## copper cadmium germanium sulfide (Cu2CdGeS4) [I-42m, No. 121], (001) surface plane
r2SCAN+rVV10 results
surface ionisation energy: 5.13 eV

## hexagonal Be(0001) grown on orthorhombic ScAlN2(010) [wurtzite (10-10)]
r2SCAN+rVV10 results
remark: this method failed a lab check: work of separation
W_sep: 2.30 J/m2

## 2H-copper indium oxide [P6_3/mmc, No. 194]
r2SCAN meta-GGA results
area-weighted mean surface energy from the Wulff construction: 1.04 J/m2
fractional area of the dominant set of symmetry-equivalent faces on the Wulff polyhedron: 57 %
flatness of the crystal's equilibrium form: 1
particle elongation (Gibbs–Wulff construction): 1.83
sphericity of the equilibrium crystal shape: 0.90
energy of formation for a particle 5 nanometres in size: -1.210 eV per atom

## BaPdCuGa [R3m, No. 160], +3% biaxial strain parallel to (0001), zero out-of-plane strain
PET-OMAD-S (machine-learned potential) results
softest optical mode frequency at q = 0 (negative if unstable): 42.04 1/cm